Fe9Zr2Sc (#166) / DFT (r2SCAN) / elastic constant (C11) 246 GPa / elastic constant (C12) 76.1 GPa / elastic constant (C13) 95.3 GPa / elastic constant (C33) 264 GPa / elastic constant (C44) 70.5 GPa / elastic constant (C14) 7.6 GPa
Ga2Ca3Si3O12 (#230) / DFT (r2SCAN) / elastic constant (C11) 298 GPa / elastic constant (C12) 96.8 GPa / elastic constant (C44) 89.2 GPa